{"compound": "1T-SnSe₂", "space_group": "P3̄m1, trigonal", "method": "SevenNet-l3i5+D3(BJ) (machine-learned potential)", "unit cell volume [Å³]": 78.60, "number of formula units Z": 1}
{"compound": "tetragonal La1 Na1 O6 Zr2", "space_group": "I4̄2m, tetragonal", "method": "MACE-MPA-0+D3(BJ) (machine-learned potential)", "cell volume V (Z = 2) [Å³]": 273.9}